When a C atom occupying an As lattice site in platinum diarsenide (PtAs₂) (Pa-3) (at the chemical potential limit most favorable to the defect) is calculated with r2SCAN with HSE06 band edges, the energy of formation for net charge 0 with the electron chemical potential at the VBM is 3.70 eV and the energy of formation for net charge -1 with the electron chemical potential at the VBM is 3.71 eV.
We ran r2SCAN+rVV10 with HSE06 band edges on Mo vacancy in WMoSe4 (Cmm2) (in the growth that favours it most) (remark: further charges may be stable) and found that its energy of formation for net charge +2 with the electron chemical potential at the VBM is 3.42 eV, its energy of formation for net charge 0 with the electron chemical potential at the VBM is 3.36 eV, its energy of formation for net charge -1 with the electron chemical potential at the VBM is 3.86 eV, its energy of formation for net charge -2 with the electron chemical potential at the VBM is 4.80 eV and its energy of formation for net charge -3 with the electron chemical potential at the VBM is 6.17 eV.
We ran r2SCAN with HSE06 band edges on an interstitial H atom in fischesserite AuAg₃Se₂ (at the chemical potential limit most favorable to the defect) and found that its energy of formation for net charge +1 with the electron chemical potential at the VBM is 1.03 eV, its energy of formation for net charge 0 with the electron chemical potential at the VBM is 1.91 eV and its energy of formation for net charge -1 with the electron chemical potential at the VBM is 2.98 eV.
When a Zn atom occupying a Ga lattice site in GaMg₂SbN₄ (Pmn2₁) (atomic chemical potentials pinned by the products of host decomposition) is calculated with r2SCAN with HSE06 band edges, the energy of formation for net charge +1 with the electron chemical potential at the VBM is 2.37 eV, the energy of formation for net charge 0 with the electron chemical potential at the VBM is 1.66 eV and the energy of formation for net charge -1 with the electron chemical potential at the VBM is 2.63 eV.
We ran r2SCAN with HSE06 band edges on an interstitial H atom in CdCu₂SiSeS₃ (Cm) (at the chemical potential limit most favorable to the defect) (remark: further charges may be stable) and found that its energy of formation for net charge +1 with the electron chemical potential at the VBM is 0.81 eV and its energy of formation for net charge -1 with the electron chemical potential at the VBM is 3.10 eV.
We ran r2SCAN with HSE06 band edges on Ni on V's site in Ca2V2O7 (C2/m) (in the growth that favours it most) and found that its energy of formation for net charge +1 with the electron chemical potential at the VBM is 2.32 eV, its energy of formation for net charge 0 with the electron chemical potential at the VBM is 3.60 eV, its energy of formation for net charge -1 with the electron chemical potential at the VBM is 5.67 eV and its energy of formation for net charge -2 with the electron chemical potential at the VBM is 8.28 eV.
When a Li atom occupying a Mg lattice site in trimagnesium diarsenide (Mg₃As₂) (Ia-3) (at the chemical potential limit most favorable to the defect) is calculated with r2SCAN with HSE06 band edges (remark: further charges may be stable), the energy of formation for net charge +1 with the electron chemical potential at the VBM is 1.77 eV, the energy of formation for net charge 0 with the electron chemical potential at the VBM is 1.32 eV and the energy of formation for net charge -1 with the electron chemical potential at the VBM is 1.54 eV.
We ran r2SCAN+rVV10 with HSE06 band edges on a Li atom occupying a Mg lattice site in MgCa₂As₂ (Cmc2₁) (at the chemical potential limit most favorable to the defect) and found that its energy of formation for net charge 0 with the electron chemical potential at the VBM is 1.08 eV and its energy of formation for net charge -1 with the electron chemical potential at the VBM is 1.12 eV.
We ran r2SCAN+rVV10 with HSE06 band edges on a Te antisite on the Cd site in cadmium telluromolybdate (CdMoTeO₆) (P-42₁m) (at the chemical potential limit most favorable to the defect) (remark: further charges may be stable) and found that its energy of formation for net charge +4 with the electron chemical potential at the VBM is -7.13 eV, its energy of formation for net charge +3 with the electron chemical potential at the VBM is -5.01 eV and its energy of formation for net charge +2 with the electron chemical potential at the VBM is -4.06 eV.
When Na on Cd's site in NaCdAs (Pnma) (in the growth that favours it most) is calculated with r2SCAN with HSE06 band edges, the energy of formation for net charge 0 with the electron chemical potential at the VBM is 0.22 eV and the energy of formation for net charge -1 with the electron chemical potential at the VBM is 0.24 eV.
We ran r2SCAN with HSE06 band edges on a vacancy on the Si sublattice in AlMnSi (I4mm) (at the chemical potential limit most favorable to the defect) (remark: further charges may be stable) and found that its energy of formation for net charge -3 with the electron chemical potential at the VBM is 5.40 eV and its energy of formation for net charge -4 with the electron chemical potential at the VBM is 6.69 eV.
We ran r2SCAN with HSE06 band edges on a Si atom occupying an Al lattice site in aluminium tetraoxycarbide (Al₄CO₄) (Cmc2₁) (Wyckoff site 8b, x = 0.23, y = 0.34, z = 0.79, growth conditions minimizing the defect formation energy) and found that its energy of formation for net charge +1 with the electron chemical potential at the VBM is -1.61 eV and its energy of formation for net charge -1 with the electron chemical potential at the VBM is 7.92 eV.